DFT-PBE gives SnGeTe₂ in P4/mmm a unit cell volume of 119.7 Å³, a number of formula units Z of 1 and a volume per atom of 29.92 Å³.

DFT-PBE predicts that V2Mo11Co13 in R-3m has a unit cell volume (hexagonal axes, 78 atoms) of 997.6 Å³.

vdW-DF2 predicts that MoO₂F₂ in Pmc2₁ has a unit cell volume of 208.8 Å³ and a number of atoms in the cell of 10.

r2SCAN+rVV10 predicts that RuPdAs in F4̄3m has a unit cell volume of 187.8 Å³ and a number of atoms in the cell of 12.